DFT results

magnesium zinc oxide (MgZn2O3) (Cm) by rigid-ion Morse (force field) => volume of the conventional unit cell (Z = 4) 282.5 Å³
AsNO (Cc) by DFT-LDA => volume of the conventional unit cell (Z = 4) 170.5 Å³
Mg2Cd3Se4Te (Cm) by DFT (PBEsol) => volume of the conventional unit cell 575.1 Å³, number of formula units Z 2, volume per atom 28.75 Å³
zirconium sulfide (ZrS3) (P21/m) by HSE06+D3 => volume of the conventional unit cell 168.6 Å³, number of atoms in the cell 8, volume per atom 21.07 Å³
IrCu5 intermetallic (C2/m) by r2SCAN meta-GGA => volume of the conventional unit cell (12 atoms) 144.6 Å³
calcium indium oxide (CaIn2O4) (Fd-3m) by HSE06 hybrid DFT => volume of the conventional unit cell 796.3 Å³, number of formula units Z 8
KRhSe2 (R3m) by r2SCAN meta-GGA => volume of the conventional unit cell (hexagonal axes) 276.0 Å³, number of formula units Z 3
Pd3RhNi4As2P2 (I4mm) by r2SCAN meta-GGA => volume of the conventional unit cell 316.3 Å³, number of atoms in the cell 24
B-V2O5 by r2SCAN meta-GGA => volume of the conventional unit cell 285.6 Å³, number of atoms in the cell 28
Cd8ZnHg3S2Se10 (P1) by Stillinger-Weber (force field) => volume of the conventional unit cell (24 atoms) 644.9 Å³
sodium lanthanum nitride (Na3LaN) (P4/nmm) by r2SCAN meta-GGA => volume of the conventional unit cell (20 atoms) 592.4 Å³, volume per atom 29.62 Å³
HfPtAl2 intermetallic (Pmc21) by DFT (PBEsol) => volume of the conventional unit cell 132.4 Å³, number of atoms in the cell 8